Calculated properties

- tetragonal Cs1 F3 O1 V1 [#99]: r²SCAN+rVV10 volume of the unit cell 98.22 Å³, number of atoms in the cell 6
- CsCl-type MgRh [Pm-3m]: GGA-PBE volume of the unit cell 30.42 Å³, number of formula units Z 1